Compound	Symmetry	Method	Heat capacity at 50 K and constant volume [J/(mol K)]	Heat capacity at 100 K and constant volume [J/(mol K)]	Heat capacity at 200 K and constant volume [J/(mol K)]	Heat capacity at 298 K and constant volume [J/(mol K)]	Heat capacity at 600 K and constant volume [J/(mol K)]	Heat capacity at 1000 K and constant volume [J/(mol K)]
C$_{2}$H$_{4}$K$_{2}$N$_{8}$O$_{2}$	P2$_{1}$/c	r2SCAN+rVV10	63	126	182	227	324	380
Rb$_{2}$PbPuSe$_{4}$	P2/m	r2SCAN+rVV10	110.4	167.2	190.4	195.2	198.4	199.2